Simulation summary

r²SCAN predicts that SrCaMg4Pt2 (#38) has an interband ε2 (0.5 eV) of 78, an interband ε2 (0.75 eV) of 44, an interband ε2 (1 eV) of 27, an interband ε2 (1.25 eV) of 21, an interband ε2 (1.5 eV) of 16 and an interband ε2 (2 eV) of 9.4.
r²SCAN predicts that Ca2RuSbO6 (P21/c) has a Neel temperature of 13 K, a mean field temperature of 17 K, a Curie Weiss temperature of -16 K, a magnon bandwidth of 9.8 meV, a fastest magnon speed of 6.3 km/s and a slowest magnon speed of 2.8 km/s.
r²SCAN gives TbPd2Ga (#62) a shear modulus of 35.7 GPa, a Young's modulus of 97.3 GPa, a Poisson ratio of 0.36, a density of 10.1 g/cm³, a hydrostatic bulk modulus of 118 GPa and a universal anisotropy index of 0.53.
r2SCAN+U predicts that langbeinite-type Cs2Ni2Mo3O12 has an electron effective mass of 37.00 electron masses.
rVV10 predicts that a neutral Sn interstitial in Zr2SnS6 (P-3m1) (36-atom cell) has a computed widest gap near the Fermi level of 0.500 eV and a computed gap between filled and empty levels of 0.000 eV.
r2SCAN with HSE06's shift predicts that a-Si0.89B0.11O0.56N0.92 (remark: a learned potential made the glass) has a computed Tauc gap of 4.878 eV and a refractive index at 633 nm of 1.836.
r2SCAN+rVV10 with HSE06 band edges predicts that the trigonal SrMg2Sb2(10-11)/hexagonal InN(10-10) heterointerface has a valence offset (film less substrate) of 1.12 eV and a conduction offset (film less substrate) of 1.73 eV.
r²SCAN predicts that Y2Ni2In (#65) has a formation energy of -0.54 eV per atom.
r²SCAN gives LaPt2Cu (#166) an interband ε2 (0.5 eV) of 45, an interband ε2 (0.75 eV) of 50, an interband ε2 (1 eV) of 28, an interband ε2 (1.25 eV) of 19, an interband ε2 (1.5 eV) of 15 and an interband ε2 (2 eV) of 24.
HSE06+D3 gives skutterudite rhodium triantimonide a computed band gap of 0.27 eV.
r2SCAN+rVV10 with HSE06 band edges gives the scheelite-type HfGeO4(112)–Ir(111) interface an electron barrier of 2.96 eV.
r2SCAN+rVV10 with HSE06 band edges gives Ni on Mg's site in MgHg3Se4 (P-43m) a transition level above valence band (+1/0) of 0.23 eV and a transition level below conduction band (+1/0) of 0.54 eV.